ilmenite NiTiO3 (R-3) by r2SCAN+U => volume of the conventional unit cell (hexagonal axes) 303.6 Å³, number of atoms in the cell 30
LaRhO3 (Pnma) by r²SCAN => volume of the conventional unit cell (20 atoms) 250.6 Å³
monoclinic BiTi2O5 (#12) by r2SCAN+U+rVV10 => volume of the conventional unit cell (Z = 4) 423.4 Å³
KNa3Hf2O6 (P63/mcm) by r²SCAN => volume of the conventional unit cell 320.6 Å³, number of formula units Z 2, volume per atom 13.36 Å³
hexagonal MgZn (#194) by PET-OMAD-S (machine-learned potential) => volume of the conventional unit cell 209.1 Å³, number of formula units Z 6
monoclinic Lu31ScO32(O2)16 (#8) by r²SCAN => volume of the conventional unit cell (Z = 2) 2314 Å³
monoclinic Cr2O3 (#15) by r2SCAN+U => volume of the conventional unit cell 202.2 Å³, number of formula units Z 4, volume per atom 10.11 Å³
trigonal Au4In3Sb3 (#156) by PBEsol => volume of the conventional unit cell 236.2 Å³, number of formula units Z 1, volume per atom 23.62 Å³